Formula & Symmetry & Theory & Hyperbolic bandwidth [eV] & Average interband contribution to Im(ε) in the 800–2500 nm range \\
\hline
La-Al compound LaAl₃ & Cmcm & r²SCAN & 0.00 & 45 \\